Simulation summary

With r2SCAN, we obtain for a (10$\bar{1}$1)-oriented surface of lanthanum iridium germanide (La$_2$IrGe$_3$) (space group P6/mmm) a workfunction of 3.09 eV.
Calculations on the (0001) surface of Mg2Zn (space group P63/mmc) with r2SCAN yield a workfunction of 3.93 eV.